Computed values

Sr4Li4AsPBi2 in P-6m2 by r²SCAN => unit-cell volume 314.7 Å³, number of formula units Z 1
orthorhombic BaCaCdAs2 in Cmc2_1 by PBEsol => unit-cell volume (20 atoms) 547.7 Å³